First-principles data

Cd5S4Se (R3m) by PBEsol → mean electron effective mass 0.09 m_e
Cd5ZnS3Se3 (P3m1), (10-10) in-plane biaxial strain of -2.25% by AM05 → mean electron effective mass 0.11 m_e